Computed values

Within r2SCAN, La<sub>2</sub>Ni<sub>15</sub>Rh<sub>2</sub> in R-3m, No. 166 is found to have a maximum ρλ over the transport axes of 18.0 ×10⁻¹⁶ Ω m² and a current spin polarisation P of 36 %.

Hf<sub>4</sub>Ir<sub>2</sub>Cu<sub>3</sub> in P-3m1, No. 164 was studied in r2SCAN, where its maximum ρλ over the transport axes equals 24.0 ×10⁻¹⁶ Ω m².

Within r2SCAN, MgZnRhO<sub>4</sub> in Imma, No. 74 is found to have a maximum ρλ over the transport axes of 482 ×10⁻¹⁶ Ω m².

RhPd<sub>5</sub> in P4/mmm, No. 123 was studied in r2SCAN, where its maximum ρλ over the transport axes equals 8.90 ×10⁻¹⁶ Ω m² and its current spin polarisation P equals 12 %.

Sc<sub>5</sub>Ge<sub>2</sub>Sb<sub>2</sub> in Cmce, No. 64 was studied in r2SCAN, where its maximum ρλ over the transport axes equals 45.0 ×10⁻¹⁶ Ω m² and its current spin polarisation P equals 22 %.

Within r2SCAN, AuNSc₃ in #74 is found to have a maximum ρλ over the transport axes of 22.0 ×10⁻¹⁶ Ω m².

Within r2SCAN, LaRuCu in Imma, No. 74 is found to have a maximum ρλ over the transport axes of 21.2 ×10⁻¹⁶ Ω m².

Within r2SCAN, Y<sub>6</sub>BiS<sub>4</sub> in Cmcm, No. 63 is found to have a maximum ρλ over the transport axes of 37.2 ×10⁻¹⁶ Ω m².

HfIr<sub>2</sub>Si<sub>2</sub> in P4/nmm, No. 129 was studied in r2SCAN, where its maximum ρλ over the transport axes equals 22.4 ×10⁻¹⁶ Ω m².

ditungsten boride in I4/mcm, No. 140 was studied in r2SCAN, where its maximum ρλ over the transport axes equals 9.08 ×10⁻¹⁶ Ω m².

La<sub>6</sub>Rh<sub>2</sub>C in P2<sub>1</sub>/c, No. 14 was studied in r2SCAN, where its maximum ρλ over the transport axes equals 33.8 ×10⁻¹⁶ Ω m².

Within r2SCAN, FeNiRh2 in I4/mmm is found to have a maximum ρλ over the transport axes of 15.8 ×10⁻¹⁶ Ω m².

Within r2SCAN, SrMg2Au2Ge2 in R-3m is found to have a maximum ρλ over the transport axes of 33.6 ×10⁻¹⁶ Ω m².

Within r2SCAN, SrCu<sub>2</sub> in P6/mmm, No. 191 is found to have a maximum ρλ over the transport axes of 20.5 ×10⁻¹⁶ Ω m².

Within r2SCAN, Ac<sub>3</sub>AgHg<sub>2</sub> in Cmmm, No. 65 is found to have a maximum ρλ over the transport axes of 23.4 ×10⁻¹⁶ Ω m².

Within r2SCAN, Ni8Pd6Cu in P-1 is found to have a maximum ρλ over the transport axes of 13.6 ×10⁻¹⁶ Ω m² and a current spin polarisation P of 64 %.